{"formula": "TaVC2", "sg": "P-6m2", "xc": "DFT-PBE", "remark": "another spin order may be lower", "magnetic moment per formula unit [μB]": 0.7}
{"formula": "LaThGeSi3", "sg": "Imm2", "xc": "hybrid DFT (HSE06)", "total spin moment per formula unit [μB]": 0.00}
{"formula": "KAg3O2", "sg": "Ibam, no. 72", "xc": "DFT (r2SCAN)", "total magnetic moment [μB per formula unit]": 0.00}
{"formula": "Mn2Si", "sg": "P4/nmm, no. 129", "xc": "DFT (r2SCAN)", "net magnetic moment [μB/formula unit]": 0.00}
{"formula": "Li8Mg", "sg": "R-3, no. 148", "xc": "DFT (r2SCAN)", "total magnetic moment per formula unit [μB]": 0.00}
{"formula": "AgPa3N4Se2", "sg": "R3m, no. 160", "xc": "DFT (r2SCAN)", "net moment [μB/formula unit]": 0.00}
{"formula": "BaEr2NiO5", "sg": "Immm, no. 71", "xc": "r2SCAN+U", "remark": "4f moments left out", "magnetic moment [μB/formula unit]": 0.00}
{"formula": "Ca3Pd2C12", "sg": "P6/mmm, no. 191", "xc": "DFT (r2SCAN)", "net moment per formula unit [μB]": 0.00}
{"formula": "NdGaO3", "sg": "Pm-3m", "xc": "revPBE", "remark": "another spin order may be lower", "magnetic moment [μB/formula unit]": 3.05}
{"formula": "half-Heusler TiNiSb", "xc": "AM05", "magnetic moment per formula unit [μB]": 0.00}
{"formula": "CsGdMnSe3", "sg": "Cmcm, no. 63", "xc": "PBE+U", "total magnetic moment per formula unit [μB]": 0.00}
{"formula": "TbAl2Si2", "sg": "P-3m1, no. 164", "xc": "vdW-DF-cx", "remark": "4f moments left out", "magnetic moment per formula unit [μB]": 0.00}
{"formula": "NbCr2C2", "sg": "P-3m1", "xc": "DFT (r2SCAN)", "magnetic moment per formula unit [μB]": 0.00}
{"formula": "Co2Cu3", "sg": "R-3m", "xc": "DFT-PBE", "remark": "other calculations of this phase find no net moment", "net magnetic moment [μB per formula unit]": 3.17}
{"formula": "FeB", "sg": "P-6m2", "xc": "DFT (r2SCAN)", "remark": "the magnetic order is undecided", "total magnetic moment [μB per formula unit]": 0.00}
{"formula": "Sc4Sn2Ge", "sg": "I-42d, no. 122", "xc": "DFT (r2SCAN)", "net magnetic moment [μB per formula unit]": 0.00}